HfCl2 (R3m) / HSE06 / theoretical lowest direct bandgap 2.33 eV
rhombohedral LiNO3 (R-3c, #167), p-type transport / HSE06 with spin–orbit coupling / thermopower S with 1e+18 carriers/cm³ at 300 K 852 μV/K / thermopower S with 1e+19 carriers/cm³ at 300 K 653 μV/K / thermopower S with 1e+20 carriers/cm³ at 300 K 455 μV/K / thermopower S with 1e+21 carriers/cm³ at 300 K 256 μV/K